DFT results

CuP10 (P-1), hole self-trapping | r²SCAN+rVV10 (remark: no self-trapped carrier was found) | energy gain upon self-trapping: 0.00 eV
Ba3As2P4O16 (C2/c), electron self-trapping | DFT (r2SCAN) | energy gain upon self-trapping: 2.13 eV | trap level below the conduction band edge: 4.32 eV | lattice distortion energy: 2.19 eV
CsCdBr3 (P63/mmc), self-trapped electron | r²SCAN+rVV10 | energy gain upon self-trapping: 0.41 eV | trap level below the conduction band edge: 1.56 eV | lattice distortion energy: 1.15 eV | activation energy for hopping: 0.20 eV
hexagonal antiperovskite Ba3SbN (P6_3/mmc), electron self-trapping | r²SCAN+rVV10 (remark: no self-trapped carrier was found) | energy gain upon self-trapping: 0.00 eV